First-principles data

compound & space group & case & theory & result \\
\hline
C$_{20}$H$_{16}$N$_{14}$Ni & P$\bar{1}$, No. 2 & - & r2SCAN+rVV10 & other spins edge below the valence band top 0.40 eV; other spins edge above the conduction band bottom 0.04 eV \\
La$_2$AgAu$_3$Ge$_4$ & P$\bar{4}$m2, No. 115 & - & DFT-r2SCAN & reflectance (450 nm) 53 %; reflectance (550 nm) 54 %; reflectance (633 nm) 53 %; reflectance (650 nm) 53 % \\
SmNiGe3 & Cmmm & - & DFT-r2SCAN & unscreened plasma energy of free electrons 4.04 eV; least unscreened plasma energy over polarisations 2.48 eV; lowest plasmon 16.20 eV; sunlight absorbed by an opaque piece 45 %; daylight through a 10 nm film 23 %; width of hyperbolic range 0.00 eV \\
YIn2Al & P4/mmm & - & DFT-r2SCAN & colour CIELAB (L*) 88; colour CIELAB (a*) -3; colour CIELAB (b*) 2; colour CIELAB (C*) 4 \\
Ti4Ni3Ir & R-3m & - & DFT-r2SCAN & density 8.43 g/cm³ \\
AlB4N3P2 & R3m & -2% biaxial strain in the (0001) plane & GFN1-xTB (tight binding) & energy relative to the unstrained cell 10.54 meV/atom; mean in-plane stress, positive in tension -9.155 GPa \\
Ti6MnP2 & P31m & - & DFT-PBEsol & density of states within about 0.4 eV of the Fermi level 0.984 states/eV per atom \\
BaMgAsH & P3m1 & (11-20) surface, 9.0 Å film & DFT-HSE06 & computed band gap 2.42 eV \\